MnSbO4 (I41md, tetragonal)
functional: r2SCAN+U
net magnetization: 0.71 T

stannite Cu2ZnSiTe4 (I-42m), temperature: 600, bands: hse06, carriers: holes, doping: 19
functional: AMSET without the carriers' screening of phonons (r2SCAN's bands fitted to HSE06's, with spin-orbit coupling)
S (AMSET, p = 10¹⁹ cm⁻³, T = 600 K): 346 μV/K
peak thermoelectric power factor (PF) for holes calculated with AMSET at 600 K: 29.8 μW/(cm K²)
peak thermoelectric power factor (PF) for holes along the most favorable axis calculated with AMSET at 600 K: 30.4 μW/(cm K²)
AMSET p-type PF_best/PF_worst at 600 K and the optimal doping for the best axis: 1.1
p-type zT_max at 600 K for an assumed κ_lat: 1.02

C11H14BrNO3 (P21, monoclinic)
functional: r2SCAN+rVV10
magnitude of e²qQ/h at the Br site: 543 MHz
highest zero-field quadrupole resonance frequency of the Br nuclei: 272 MHz

LaFeCoGe2 (I-4m2, tetragonal)
functional: r2SCAN meta-GGA
main component Vzz of the EFG tensor at Co: -0.30 ×10²¹ V/m²
η of the EFG at Co: 0.03
magnitude of e²qQ/h at the Co site: 3.03 MHz
highest zero-field quadrupole resonance frequency of the Co nuclei: 0.649 MHz
main component Vzz of the EFG tensor at Ge: 10.3 ×10²¹ V/m²
η of the EFG at Ge: 0.32